Computed values

| Formula | Symmetry | System | Functional | Phonon cutoff energy [meV] |
|---|---|---|---|---|
| Sc₂Ir₅P₂ | P4/mmm | - | PBEsol with spin–orbit coupling | 64 |
| VWMo | I4mm | - | DFT-r2SCAN | 39 |
| luzonite-type InGa₃P₄ | P4̄3m | conduction electrons | PBEsol on HSE06 bands | 47 |
| Cu3Au-type VIr₃ | - | - | PBEsol with spin–orbit coupling | 35 |